Calculated properties

C12H10O2S2 (space group P21/c) by r2SCAN+rVV10 shifted to the HSE06 gap -> energy at which direct absorption first reaches 1 per micrometre 3.90 eV, calculated offset of the absorption onset above the band gap 0.10 eV, energy at which direct absorption first reaches 10 per micrometre 4.03 eV, direct absorption coefficient at 589 nm 0.00 per μm, ideal solar cell efficiency for a 0.5 μm thick absorber with direct absorption only 0.1 %
orthorhombic ZnGeN2 (space group Pna21), (100) surface by r2SCAN+rVV10 -> surface energy per unit area 2.06 J/m²
KAgO (space group I4/mmm), carbon at the oxygen position, in the growth that favours it most by r2SCAN with HSE06 band edges -> defect formation energy at mid-gap 8.40 eV
MgCdTe2 (space group Pmn21) by r2SCAN+rVV10 -> phonon free energy at 50 K 22 meV per atom, phonon free energy at 100 K 15 meV per atom, phonon free energy at 200 K -13 meV per atom, phonon free energy at 298 K -52 meV per atom, phonon free energy at 600 K -216 meV per atom, phonon free energy at 1000 K -494 meV per atom